Within PBEsol, Al₃C₃La [P6₃/mmc] is found to have a unit-cell volume of 186.2 Å³ and a number of atoms in the cell of 14.
Within PBEsol, CN₃Ti₄ [Cmmm] is found to have a unit-cell volume (Z = 2) of 151.2 Å³ and a volume per atom of 9.447 Å³.
Within PET-OMat-S (machine-learned potential), Na2H2NCl [Pm] is found to have a unit-cell volume (Z = 1) of 84.12 Å³.
Within r2SCAN+rVV10, BaP₂SrZn [Cmc2₁] is found to have a unit-cell volume of 530.4 Å³ and a number of atoms in the cell of 20.
Within r²SCAN, Al₄Co₂Mn [I4/mmm] is found to have a unit-cell volume (14 atoms) of 176.5 Å³ and a volume per atom of 12.61 Å³.
Within HSE06, Ag₂SiTe₃ [Cm] is found to have a unit-cell volume (12 atoms) of 367.6 Å³.
Within PBE+U, Cr₄O₉Sc₂ [Pbam] is found to have a unit-cell volume (Z = 2) of 353.7 Å³.
Ba₂GeSiSr₂ [P-4m2] was studied in PET-MAD-S 1.6 (machine-learned potential), where its unit-cell volume equals 238.4 Å³ and its number of formula units Z equals 1.
KZn4(BO3)3 [P2/c] was studied in HSEsol, where its unit-cell volume equals 427.4 Å³ and its number of formula units Z equals 2.
Within r²SCAN, GeInPd₄Pt [P4/mmm] is found to have a unit-cell volume of 113.1 Å³, a number of atoms in the cell of 7 and a volume per atom of 16.16 Å³.
Within r²SCAN, F₆FeV [R-3] is found to have a unit-cell volume (hexagonal axes) of 301.4 Å³ and a number of formula units Z of 3.
Within PET-OMat-S (machine-learned potential), Ni₃PdPt₂Si₂ [Pm] is found to have a unit-cell volume (8 atoms) of 103.5 Å³.